Calculated properties

compound & symmetry & method & plasma frequency [eV] & rms Fermi velocity [×10⁵ m/s] & resistivity times mean free path [×10⁻¹⁶ Ω m²] & spin polarisation of current [%] \\
\hline
quadruple perovskite Fe$_{4}$Cu$_{3}$CaO$_{12}$ & Im$\bar{3}$ & r2SCAN+U & 0.99 & 2.09 & 109 & 100 \\